{"formula": "SrAlSiP3", "sg": "P2_1, no. 4", "xc": "PET-OMAD-S (machine-learned potential)", "unit cell volume (12 atoms) [Å³]": 276.7}
{"formula": "Ca3Pd2Ag7", "sg": "R-3m, no. 166", "xc": "DFT-r2SCAN", "unit cell volume (hexagonal axes, 36 atoms) [Å³]": 739.1}
{"formula": "CuGaAl", "sg": "P4/nmm, no. 129", "xc": "DFT-PBEsol", "unit-cell volume [Å³]": 93.87, "number of atoms in the cell": 6}
{"formula": "LaAgOSe", "sg": "P4/nmm, no. 129", "xc": "DFT-r2SCAN", "unit cell volume (Z = 2) [Å³]": 160.5}
{"formula": "Zr3Se2", "sg": "I4/mmm, no. 139", "xc": "HSE06+D3(BJ)", "cell volume (Z = 2) [Å³]": 200.1}
{"formula": "K5(O2)Br3", "sg": "Pcca", "xc": "r2SCAN+rVV10", "conventional cell volume (40 atoms) [Å³]": 1157, "volume per atom [Å³]": 28.93}
{"formula": "RbLuI3", "sg": "P6_3/mmc, no. 194", "xc": "r2SCAN+rVV10", "unit cell volume (Z = 2) [Å³]": 398.6}
{"formula": "Ti2MoGeC2", "sg": "P6_3/mmc, no. 194", "xc": "DFT-r2SCAN", "volume of the conventional unit cell (Z = 2) [Å³]": 147.4, "volume per atom [Å³]": 12.28}